Pt2Ni (Cmcm, orthorhombic) was studied in DFT (r2SCAN), where its unit cell volume equals 167.5 Å³ and its number of formula units Z equals 4. Within SCAN, MoTi2N3 (P-3m1, trigonal) is found to have a cell volume V (6 atoms) of 57.91 Å³. Within DFT (PBEsol), BaCu2O2 (I4_1/amd, tetragonal) is found to have a volume of the unit cell (Z = 4) of 320.7 Å³. Within r2SCAN+rVV10, Ca3Ti2O7 (I4/mmm, tetragonal) is found to have a volume of the unit cell of 285.4 Å³ and a number of atoms in the cell of 24. CoIn2 (I4/mcm, tetragonal) was studied in hybrid DFT (HSE06) (remark: doubtful), where its unit cell volume (12 atoms) equals 228.0 Å³. bixbyite-type Tl2O3 was studied in DFT (r2SCAN), where its cell volume V equals 1192 Å³, its number of formula units Z equals 16 and its volume per atom equals 14.90 Å³. Li2PdSi (F-43m, cubic) was studied in DFT (r2SCAN), where its volume of the conventional unit cell (Z = 4) equals 206.2 Å³ and its volume per atom equals 12.89 Å³. hcp Cu was studied in SOGGA, where its conventional cell volume (2 atoms) equals 22.46 Å³. Sc12MnCoTe4 (P-62m, hexagonal) was studied in SevenNet-l3i5 (machine-learned potential), where its volume of the unit cell (Z = 1) equals 394.9 Å³. Within Tersoff (force field), SiGe (Pm, monoclinic) is found to have a volume of the unit cell (16 atoms) of 340.4 Å³. Within DFT (r2SCAN), Mn2Ga3 (I4/mmm, tetragonal) is found to have a unit cell volume of 145.4 Å³ and a number of atoms in the cell of 10. Mg3WRh4 (I4/mmm) was studied in MACE-MPA-0 (machine-learned potential), where its volume of the unit cell equals 238.1 Å³ and its number of atoms in the cell equals 16. Within DFT (r2SCAN), MnGaSi (I4/mmm, tetragonal) is found to have a conventional cell volume of 158.5 Å³ and a number of atoms in the cell of 12. Mg3ZnGe4O12 (C2) was studied in DFT (r2SCAN), where its cell volume V equals 436.8 Å³ and its number of atoms in the cell equals 40. Within DFT (r2SCAN), K4BeSb2 (R-3m, rhombohedral) is found to have a volume of the conventional unit cell (hexagonal axes, 21 atoms) of 852.6 Å³ and a volume per atom of 40.60 Å³. Y4PdZn (F-43m) was studied in DFT (r2SCAN), where its cell volume V equals 2478 Å³ and its number of formula units Z equals 16. Sc3PbC (Pm-3m) was studied in PET-MAD-S 1.6 (machine-learned potential), where its unit cell volume (5 atoms) equals 94.03 Å³. MgZn2O3 (P2_1, monoclinic) was studied in DFT (r2SCAN), where its cell volume (24 atoms) equals 283.4 Å³. CsPbBr3 (P4/mbm) was studied in hybrid DFT (HSE06), where its volume of the unit cell (10 atoms) equals 412.9 Å³. Within BEEF-vdW, Hf2Zr2O (P4/mmm, tetragonal) is found to have a unit-cell volume (5 atoms) of 93.41 Å³. Within BEEF-vdW, AgInSeTe (I212121) is found to have a volume of the conventional unit cell (Z = 4) of 526.8 Å³. Within DFT (r2SCAN), La5Ga2Ge5 (C2/m, monoclinic) is found to have a unit cell volume (24 atoms) of 612.7 Å³ and a volume per atom of 25.53 Å³. galena (PbS) (Fm-3m) was studied in DFT (r2SCAN), where its conventional cell volume (8 atoms) equals 213.3 Å³. Within DFT (r2SCAN), Nb2Cr4Ge3C3 (C2/c, monoclinic) is found to have a volume of the conventional unit cell (Z = 4) of 595.2 Å³ and a volume per atom of 12.40 Å³.